Q: What does MACE-MPA-0 (machine-learned potential) give for La2CoIr3B4C2 [P-4m2]?
A: The energy relative to the C222 order is 3.377 meV/atom.